Computed values

We ran PBEsol+DMFT on 1T-palladium diselenide (PdSe2) (+1.2% [0001] uniaxial strain) and found that its electronic heat capacity coefficient γ is 3.093 mJ/(mol K²). When NpPtGa5 (P4/mmm) is calculated with r2SCAN, the energy above hull is 0.0 meV/atom, the cohesive energy is 4.03 eV/atom, the states at Fermi level is 0.38 per eV per atom, the unenhanced Sommerfeld coefficient is 6.23 mJ/(mol K²), the density is 10.05 g/cm³ and the formation energy with spin-orbit coupling is -0.553 eV/atom.